Computed values

DFT (r2SCAN) gives KP4N7 (Pnma) a vibrational free energy at 50 K of 110 meV/atom, a vibrational free energy at 100 K of 109 meV/atom, a vibrational free energy at 200 K of 104 meV/atom, a vibrational free energy at 298 K of 93 meV/atom, a vibrational free energy at 600 K of 34 meV/atom and a vibrational free energy at 1000 K of -94 meV/atom.